Q: What does r2SCAN with spin–orbit coupling give for conduction-band electrons in CdHg₂S₄Zn (I4̄2m) (remark: The undoped crystal's own electrons and holes change the coefficient by 10 μV/K or more up to 10¹⁸ per cm³ at 900 K, and the second set's often at heavier doping and lower temperature too. Those values hang on the gap, and on giving electrons and holes the same relaxation time. r2SCAN usually makes a gap too narrow. HSE06 gives these bands a gap of 1.38 eV)?
A: The 300 K Seebeck coefficient when doped to 1e+18 carriers per cubic centimeter is -205 μV K⁻¹, the 300 K Seebeck coefficient when doped to 1e+19 carriers per cubic centimeter is -69 μV K⁻¹ and the 300 K Seebeck coefficient when doped to 1e+20 carriers per cubic centimeter is -22 μV K⁻¹.

Q: What does r2SCAN+D4 give for xenotime-type scandium(III) phosphate?
A: The shear modulus μ is 91 GPa and the E is 232 GPa.

Q: What does r2SCAN+rVV10 give for R-3m Ti5Al2C3(0001) on Fm-3m SrO(100)?
A: The d_min (film–substrate) is 1.90 angstrom and the dipole-induced potential shift at the interface is 3.61 eV.

Task: estimate the r2SCAN+rVV10 result for Cu₂Fe₂S₅W (P1).
Answer: total magnetic moment per atom 0.16 μ_B/atom

Task: estimate the r2SCAN+rVV10 with HSE06 band edges result for a selenium-on-cadmium antisite (Se_{Cd}) in Cd₃Mg₂Se₅ (I4̄m2) (site 2a at 0 0 0, in the growth that favours it most) (remark: further charges may be stable).
Answer: formation energy ΔE_f with the Fermi level at the center of the bandgap 1.70 eV

Task: estimate the r2SCAN+rVV10 with HSE06 band edges result for PbTe (110) [Fm3̄m]/Y₂Si₂O₇ (010) [C2/m].
Answer: valence band offset E_v(film) − E_v(substrate) 3.09 eV

Q: What does DFT (r2SCAN) give for B₂H₈KRb (R3̄m)?
A: The isochoric specific heat capacity (298 K) is 0.936 J g⁻¹ K⁻¹.

Q: What does r2SCAN+rVV10 give for TiTeSe4 (P2/m)?
A: The band gap pressure coefficient is -85.4 meV/GPa, the computed V(dE_g/dV) is 2.26 eV, the computed logarithmic volume derivative of the minimum direct bandgap is 2.83 eV and the bulk modulus B is 26.5 GPa.

Q: What does DFT (r2SCAN) give for As₂Ba₂O₂Zn₃ (105) (I4/mmm) (terminated by half a layer of O over Zn, from the bulk band edges)?
A: The valence band maximum below the vacuum level is 3.58 eV.

Q: What does MACE-MPA-0 (machine-learned potential) give for Fe6Co2MnNi (P4mm)?
A: The formation energy is 0.02 eV atom⁻¹.

Q: What does DFT (r2SCAN) give for Ga₅RhTi₆ (Immm)?
A: The density of states at the Fermi energy is 0.63 per eV per atom.

Q: What does r2SCAN+rVV10 give for a-SnO₂-ZnO (molar ratio 80:20) (remark: a learned potential made the glass)?
A: The volumetric mass density is 6.49 g cm⁻³.